Computed values

DFT (r2SCAN) gives Nb₃Ni₂Si (space group Fd3̄m) a convex hull distance ΔE_hull of 56 meV per atom, a cohesive energy of 5.97 eV atom⁻¹, a DOS(EF) of 0.71 per eV per atom, a bare Sommerfeld coefficient of 10.08 mJ/(mol K²) and a crystallographic density Dx of 8.12 g/cm^3. PBEsol+DMFT at 600 K with a fixed double counting gives Y₄Fe₃CoB₄ (space group P4̄m2) a proportion of states on the magnetic ions at the poorer edge of the DMFT band gap, defined as 0 if the gap is absent or set by a broad band of 0.00 % and an electronic heat capacity coefficient by DMFT of 56 mJ/(mol K²). DFT (r2SCAN) predicts that MgPt4P6 (space group C2/c) has a convex hull distance ΔE_hull of 35 meV per atom, a cohesive energy of 4.85 eV atom⁻¹, a DOS(EF) of 0.08 per eV per atom, a bare Sommerfeld coefficient of 2.1 mJ/(mol K²), a crystallographic density Dx of 8.94 g/cm^3 and a formation energy with SOC of -0.769 eV atom⁻¹. PBEsol+DMFT predicts that Hf₅TiSi₄ (space group P4/m) has a Sommerfeld coefficient γ of 19.79 mJ/(mol K²). DFT (r2SCAN) gives Y₂Hf₄Al₃C₃ (space group C2/c) a convex hull distance ΔE_hull of 52 meV per atom, a cohesive energy of 6.36 eV atom⁻¹, a DOS(EF) of 0.32 per eV per atom, a bare Sommerfeld coefficient of 9.1 mJ/(mol K²), a crystallographic density Dx of 7.93 g/cm^3 and a formation energy with SOC of -0.753 eV atom⁻¹. DFT (r2SCAN) gives NaBa₃IrO₆ (space group R3̄c) an entropy of lattice vibrations at 50 K of 26 J/(mol K), an entropy of lattice vibrations at 100 K of 87 J/(mol K), an entropy of lattice vibrations at 200 K of 199 J/(mol K), an entropy of lattice vibrations at 298 K of 287 J/(mol K), an entropy of lattice vibrations at 600 K of 462 J/(mol K) and an entropy of lattice vibrations at 1000 K of 598 J/(mol K). r2SCAN+rVV10 predicts that La₂SiTe (space group P4/mmm) has a convex hull distance ΔE_hull of 93 meV per atom, a cohesive energy of 5.24 eV atom⁻¹, a DOS(EF) of 0.28 per eV per atom, a bare Sommerfeld coefficient of 2.64 mJ/(mol K²), a crystallographic density Dx of 5.62 g/cm^3 and a formation energy with SOC of -1.293 eV atom⁻¹. r2SCAN+rVV10 predicts that a-Al₂O₃-BaO-SiO₂-ZrO₂ (molar ratio 37:34.2:21.9:6.8) (remark: a learned potential made the glass) has a phonon entropy at 300 K of 2.19 k_B per atom and a zero-point vibrational energy (ZPVE) of 82.2 meV per atom.